{"compound": "Sc2AgTl", "space_group": "Fm-3m", "system": "(110) surface", "method": "r²SCAN+rVV10", "work function [eV]": 4.03}
{"compound": "CoZnGa", "space_group": "Pmmm", "system": "j: 0.2, double counting: fixed, bands: pbesol, kelvin: 600", "method": "PBEsol+DMFT at 600 K with J = 0.2 eV and a fixed double counting, paramagnetic", "paramagnet's gap by DMFT [eV]": 0.0, "mass enhancement by DMFT": 1.29, "electronic heat capacity coefficient γ by DMFT, per formula unit [mJ/(mol K²)]": 3.8, "paramagnet's largest lasting local moment along one axis by DMFT [μB]": 0.08, "largest instantaneous local moment along one axis by DMFT [μB]": 1.26}